Simulation summary

A silver antisite on the gallium site in monoclinic Ag$_{2}$Ga$_{2}$S$_{3}$Se in C2 (at the defect's most favorable μ limit) was studied in r2SCAN with HSE06 band edges (remark: further charges may be stable), where its defect formation energy at the valence band maximum (q = +2) equals 2.06 eV, its defect formation energy at the valence band maximum (q = +1) equals 2.18 eV, its defect formation energy at the valence band maximum (q = -1) equals 2.19 eV and its defect formation energy at the valence band maximum (q = -2) equals 3.49 eV.
A cesium vacancy in orthorhombic CsSe$_{3}$TmZn in Cmcm (at the defect's most favorable μ limit) was studied in r2SCAN+rVV10 with HSE06 band edges (remark: further charges may be stable), where its defect formation energy at the valence band maximum (q = 0) equals 1.38 eV and its defect formation energy at the valence band maximum (q = -1) equals 1.55 eV.
A sulfur vacancy in monoclinic CuGaOS in P2$_{1}$/c (at the defect's most favorable μ limit) was studied in r2SCAN with HSE06 band edges (remark: further charges may be stable), where its defect formation energy at the valence band maximum (q = 0) equals 1.53 eV.
A lanthanum dopant on a calcium site in trigonal CaMg$_{2}$N$_{2}$ in P$\bar{3}$m1 (at the defect's most favorable μ limit) was studied in r2SCAN with HSE06 band edges (remark: further charges may be stable), where its defect formation energy at the valence band maximum (q = +1) equals -1.56 eV and its defect formation energy at the valence band maximum (q = -1) equals 5.08 eV.
An oxygen vacancy in monoclinic ClNbO$_{8}$Pb$_{2}$Se$_{2}$ in P2$_{1}$ (Wyckoff position 2a at (0.33, 0.51, 0.76), chemical potentials most favourable to the defect) was studied in r2SCAN with HSE06 band edges (remark: further charges may be stable), where its defect formation energy at the valence band maximum (q = +2) equals -2.29 eV, its defect formation energy at the valence band maximum (q = +1) equals -0.13 eV and its defect formation energy at the valence band maximum (q = 0) equals 2.02 eV.
Within r2SCAN with HSE06 band edges, Hg vacancy in Mg4HgS5 in R3m (in the growth that favours it most) (remark: further charges may be stable) is found to have a defect formation energy at the valence band maximum (q = +2) of 1.01 eV, a defect formation energy at the valence band maximum (q = 0) of 1.71 eV, a defect formation energy at the valence band maximum (q = -1) of 2.54 eV and a defect formation energy at the valence band maximum (q = -2) of 3.82 eV.
A nickel dopant on a cadmium site in monoclinic Ag$_{2}$CdS$_{2}$Se$_{2}$Si in C2 (at the defect's most favorable μ limit) was studied in r2SCAN with HSE06 band edges, where its defect formation energy at the valence band maximum (q = +2) equals 0.94 eV, its defect formation energy at the valence band maximum (q = +1) equals 0.79 eV, its defect formation energy at the valence band maximum (q = 0) equals 0.57 eV, its defect formation energy at the valence band maximum (q = -1) equals 1.80 eV and its defect formation energy at the valence band maximum (q = -2) equals 4.45 eV.
An aluminum dopant on a magnesium site in tetragonal As$_{4}$BeMgSn$_{2}$ in I$\bar{4}$ (at the defect's most favorable μ limit) was studied in r2SCAN+rVV10 with HSE06 band edges, where its defect formation energy at the valence band maximum (q = +1) equals -0.63 eV and its defect formation energy at the valence band maximum (q = 0) equals 0.63 eV.
Within r2SCAN with HSE06 band edges, a tellurium dopant on an iodine site in tetragonal Bi$_{2}$DyIO$_{4}$ in P4/mmm (at the defect's most favorable μ limit) is found to have a defect formation energy at the valence band maximum (q = +3) of 0.27 eV, a defect formation energy at the valence band maximum (q = +2) of 0.24 eV, a defect formation energy at the valence band maximum (q = +1) of 0.01 eV, a defect formation energy at the valence band maximum (q = 0) of 0.32 eV and a defect formation energy at the valence band maximum (q = -1) of 1.50 eV.
Within r2SCAN+rVV10 with HSE06 band edges, a nitrogen dopant on a tellurium site in monoclinic Ag$_{2}$CdSe$_{3}$SiTe in Cm (at the defect's most favorable μ limit) is found to have a defect formation energy at the valence band maximum (q = 0) of 3.35 eV and a defect formation energy at the valence band maximum (q = -1) of 3.45 eV.
A magnesium dopant on an yttrium site in monoclinic O$_{7}$Si$_{2}$Y$_{2}$ in P2$_{1}$/m (at the defect's most favorable μ limit) was studied in r2SCAN with HSE06 band edges (remark: further charges may be stable), where its defect formation energy at the valence band maximum (q = 0) equals 2.16 eV and its defect formation energy at the valence band maximum (q = -1) equals 4.00 eV.
Within r2SCAN with HSE06 band edges, a hydrogen dopant on a sulfur site in zinc-blende SZn (at the defect's most favorable μ limit) is found to have a defect formation energy at the valence band maximum (q = +1) of 0.38 eV, a defect formation energy at the valence band maximum (q = -1) of 5.33 eV, a defect formation energy at the valence band maximum (q = -2) of 9.19 eV and a defect formation energy at the valence band maximum (q = -3) of 12.90 eV.